First-principles data

compound & space group & case & functional & absorption cross-section at the first Ge K-edge peak with a full core hole [Mb] \\
\hline
A15 V3Ge & Pm-3n & element: Ge, hole: whole & r2SCAN, with a whole hole & 0.0288 \\